Compound & Space group & Method & Theoretical band gap [eV] \\
\hline
BiHfMg & P4/nmm & HISS & 0.00 \\